Computed values

At the r²SCAN with HSE06 band edges level, the fluorine vacancy in α-aluminum fluoride (R-3c) (under the most favorable growth conditions for the defect) shows a ΔHf (EF = E_VBM + Eg/2) of 0.02 eV. At the r²SCAN with HSE06 band edges level, lithium replacing beryllium in orthorhombic CdBeSe₂ (cadmium beryllium selenide) (Pna2₁) (under the most favorable growth conditions for the defect) (remark: further charges may be stable) shows a ΔHf (EF = E_VBM + Eg/2) of 0.03 eV. At the r²SCAN+rVV10 with HSE06 band edges level, an interstitial hydrogen atom in cubic CdZn₃Te₄ (cadmium zinc telluride) (P-43m) (under the most favorable growth conditions for the defect) shows a ΔHf (EF = E_VBM + Eg/2) of 2.23 eV. At the r²SCAN with HSE06 band edges level, fluorine replacing oxygen in orthorhombic SrSnO₃ (strontium stannate) (Imma) (at (0, 0.25, 0.93), Wyckoff 4e, for the growth condition that minimizes the defect's E_f) (remark: further charges may be stable; The perfect crystal gains by a distortion that a defect or a carrier set off in another calculation, so it is probably unstable at 0 K, and these numbers are for the undistorted form) shows a ΔHf (EF = E_VBM + Eg/2) of -0.43 eV. According to r²SCAN+rVV10 with HSE06 band edges, nitrogen replacing selenium in tetragonal CuHg₂AlSe₄ (copper mercury aluminum selenide) (I-4) (under the most favorable growth conditions for the defect) has a ΔHf (EF = E_VBM + Eg/2) of 3.06 eV. According to r²SCAN+rVV10 with HSE06 band edges, Sr vacancy in SrMg2As2 (P-3m1) (in the growth that favours it most) has a ΔHf (EF = E_VBM + Eg/2) of 1.24 eV. According to r²SCAN+rVV10 with HSE06 band edges, interstitial selenium in monoclinic MgZnSe₂ (magnesium zinc selenide) (Cm) (under the most favorable growth conditions for the defect) has a ΔHf (EF = E_VBM + Eg/2) of 1.70 eV. At the r²SCAN+rVV10 with HSE06 band edges level, the strontium vacancy in monoclinic Sr₅SeS₄ (C2/m) (Wyck. 2a, frac. coords. 0 0 0, most defect-favoring growth limit) shows a ΔHf (EF = E_VBM + Eg/2) of 1.37 eV. At the r²SCAN with HSE06 band edges level, the sulfur vacancy in triclinic Ag₃Cu₃P₂S₈ (P1) (Wyck. 1a, frac. coords. 0.4 0.5 0.78, most defect-favoring growth limit) (remark: further charges may be stable) shows a ΔHf (EF = E_VBM + Eg/2) of 0.74 eV. According to r²SCAN with HSE06 band edges, germanium replacing antimony in half-Heusler titanium cobalt antimonide (F-43m) (under the most favorable growth conditions for the defect) has a ΔHf (EF = E_VBM + Eg/2) of 0.08 eV. According to r²SCAN+rVV10 with HSE06 band edges, Mg on Sc's site in CdSc2Se4 (Fd-3m) (in the growth that favours it most) has a ΔHf (EF = E_VBM + Eg/2) of 0.43 eV. According to r²SCAN with HSE06 band edges, selenium replacing phosphorus in marcasite ruthenium diphosphide (under the most favorable growth conditions for the defect) (remark: further charges may be stable) has a ΔHf (EF = E_VBM + Eg/2) of 0.35 eV.